DFT results

- W2Cu [Fm-3m]: PBE unit cell volume (Z = 4) 196.9 Å³, volume per atom 16.41 Å³
- Sc3Au4 [I4/mmm]: r²SCAN unit cell volume 271.8 Å³, number of formula units Z 2
- HfPt7 [Fm-3m]: PBEsol unit cell volume (Z = 4) 494.5 Å³
- Li2SrGeS4 [I-42m]: PET-MAD-S 1.6 (machine-learned potential) unit cell volume 336.4 Å³, number of formula units Z 2
- AgCu2Al [R3m]: EAM (force field) unit cell volume (hexagonal axes) 349.7 Å³, number of atoms in the cell 24
- AgCdInSe3 [Cm]: PBEsol unit cell volume (Z = 2) 331.4 Å³
- Ti4LiAg [P4/mmm]: BEEF-vdW unit cell volume (Z = 1) 107.6 Å³
- Sr2NbO4 [I4/mmm]: rev-vdW-DF2 unit cell volume (14 atoms) 207.9 Å³
- Sr2YMg [P4mm]: r²SCAN unit cell volume 162.3 Å³, number of atoms in the cell 4
- FeTlAl [I4mm]: r²SCAN (remark: doubtful) unit cell volume 107.4 Å³, number of atoms in the cell 6
- CsRbH2I4 [I422]: MS0 unit cell volume 667.9 Å³, number of atoms in the cell 16
- Sr4Ni4Sn2SiGe5 [Cm]: SevenNet-0 (machine-learned potential) unit cell volume 678.8 Å³, number of formula units Z 2, volume per atom 21.21 Å³
- ScCoSi [P-62m]: r²SCAN unit cell volume 129.2 Å³, number of formula units Z 3
- ScHfAu4 [P4/mmm]: PET-OMAD-S (machine-learned potential) unit cell volume (Z = 1) 107.2 Å³
- Ga4Se3S [R3m]: PET-OMat-S+D3(BJ) (machine-learned potential) unit cell volume (hexagonal axes) 569.9 Å³, number of atoms in the cell 24
- Hf8Pt [I4/mmm]: PBEsol unit cell volume (Z = 2) 365.5 Å³
- HgSe (mercury selenide) [Pm-3n]: r²SCAN+rVV10 unit cell volume 434.5 Å³, number of formula units Z 6
- T′-lanthanum cuprate: CHGNet 0.3.0 (machine-learned potential) unit cell volume 203.9 Å³, number of atoms in the cell 14, volume per atom 14.57 Å³
- Ga2SbTe3Se [Cm]: HSE06 unit cell volume (Z = 2) 431.9 Å³, volume per atom 30.85 Å³
- gamma-copper(I) chloride: GFN1-xTB (tight binding) unit cell volume 167.1 Å³, number of atoms in the cell 8, volume per atom 20.89 Å³
- In3Al3P2Sb4 [P3m1]: r²SCAN+SOC unit cell volume (Z = 1) 348.3 Å³
- CuAu-ordered InCuS2 [P-4m2]: optB88-vdW unit cell volume 88.45 Å³, number of formula units Z 1
- MgCdZn2S4 [Cm]: r²SCAN unit cell volume 347.2 Å³, number of atoms in the cell 16
- α-quartz germanium dioxide [P3_221]: PBEsol unit cell volume (9 atoms) 122.8 Å³